Computed values

Pd4Zr2HfSb4 (I-42m, tetragonal), n-type conduction / HSE06+SOC / thermopower S with 1e+18 carriers/cm³ at 300 K -356 μV K⁻¹ / thermopower S with 1e+19 carriers/cm³ at 300 K -175 μV K⁻¹ / thermopower S with 1e+20 carriers/cm³ at 300 K -104 μV K⁻¹ / thermopower S with 1e+21 carriers/cm³ at 300 K -50 μV K⁻¹
RhNiLaCa (Amm2, orthorhombic) / r²SCAN / electric field gradient V_zz at Ca 1.57 ×10²¹ V/m² / η of the EFG at Ca 0.47 / Ca NQCC (absolute value) 1.55 MHz / highest zero-field quadrupole resonance frequency of the Ca nuclei 0.325 MHz / electric field gradient V_zz at La -2.46 ×10²¹ V/m² / η of the EFG at La 0.35
TiN(001)/berlinite-type AlPO4(10−12) interface / r²SCAN+rVV10 / interfacial separation 2.18 Å
Th2BeBaN4 (Cmcm, orthorhombic) / r²SCAN / average net Bader charge per Ba atom 1.40 e / average net Bader charge per Be atom 1.68 e / average net Bader charge per Th atom 2.38 e / average net Bader charge per N atom -1.96 e
Sb4TeSe5 (Cm) / LDA (remark: without LO-TO splitting) / top zone-centre optical mode 200 cm-1
MnTh2N3 (Immm) / r²SCAN / average net Bader charge per Mn atom 0.85 e / average net Bader charge per Th atom 2.20 e / average net Bader charge per N atom -1.75 e
PtY4S2 (Cmcm, orthorhombic), (011)-oriented surface, Y (out of YS) termination above S (out of YS) and Y / r²SCAN / directionally averaged tensile surface stress 0.0 N/m
Fm-3m Pt(100) on Fm-3m HoS(100), fit 2 / r²SCAN+rVV10 / work of separation W_sep 3.56 J m⁻² / shortest interfacial contact distance 2.60 Å / contact potential difference 3.53 eV
PtGeS (P2_13, cubic) / AM05 (remark: doubtful: it includes the strain energy of another functional's geometry) / formation enthalpy -0.60 eV atom⁻¹
tetragonal TiPbO3 / DD-PBE0 / optical transition energy (median) 7.921 eV
Ga5Ag5Sr2 (Pmmm, orthorhombic) / r²SCAN / Ag 4d PDOS per atom integrated over occupied states 9.8 / occupied Ag 4d band centre relative to E_F -5.31 eV / Ga 4s PDOS per atom integrated over occupied states 1.3 / occupied Ga 4s band centre relative to E_F -6.42 eV / Ga 4p PDOS per atom integrated over occupied states 2.6 / occupied Ga 4p band centre relative to E_F -2.98 eV
Cu3AgO4 (Pmmm) / r²SCAN / ρ 6.482 g/cc / mean NN distance 1.942 Å / length of lattice vector a 3.079 Å / b 5.312 Å / lattice constant c 5.677 Å
NaBC6H3F5 (P2_1, monoclinic), n-type conduction / r²SCAN+SOC / thermopower S with 1e+18 carriers/cm³ at 600 K -537 μV K⁻¹ / thermopower S with 1e+19 carriers/cm³ at 600 K -340 μV K⁻¹ / thermopower S with 1e+20 carriers/cm³ at 600 K -156 μV K⁻¹
N2H8MoCl6 (C2/m, monoclinic) / HSE06 / calculated band gap 1.43 eV
Sn5TeS4 (C2/m) / r²SCAN+rVV10 / shear modulus μ 28.4 GPa / Young's modulus of elasticity 71.7 GPa / Poisson's ratio (μ) 0.26 / ρ 5.50 g/cc / bulk modulus 49.3 GPa / Ranganathan–Ostoja-Starzewski anisotropy index 1.9
CrMnCoO4 (P4_122, tetragonal) / r²SCAN+U / E_hull 18 meV/atom / ρ 5.16 g/cc